Calculated properties

Q: What does DFT (r2SCAN) give for MoSi2P4 in R3m?
A: The volume of the conventional unit cell (hexagonal axes) is 401.1 Å³ and the number of atoms in the cell is 21.

Q: What does PET-OMAD-S (machine-learned potential) give for In2Mg3Ca3 in P-62m, no. 189?
A: The volume of the conventional unit cell (8 atoms) is 229.1 Å³.

Task: estimate the r2SCAN+rVV10 result for In3ScSe6 in P-31m, no. 162.
Answer: volume of the conventional unit cell (Z = 2) 562.4 Å³

Task: estimate the DFT (r2SCAN) result for AgCu2SiS4 in I-42m.
Answer: volume of the conventional unit cell 299.1 Å³ and number of formula units Z 2

Q: What does hybrid DFT (HSE06) give for Ni2TiZr2Si3 in Cmc21, no. 36?
A: The volume of the conventional unit cell (Z = 4) is 473.4 Å³ and the volume per atom is 14.79 Å³.

Q: What does DFT (PBE) give for NiCr5Te6 in P-3m1, no. 164?
A: The volume of the conventional unit cell (Z = 1) is 263.8 Å³.

Task: estimate the DFT (LDA) result for ZrTa2Nb2 in C2/m.
Answer: volume of the conventional unit cell (10 atoms) 179.1 Å³

Task: estimate the DFT (r2SCAN) result for Ba2Au3Ga5 in Ibam.
Answer: volume of the conventional unit cell (Z = 4) 904.8 Å³ and volume per atom 22.62 Å³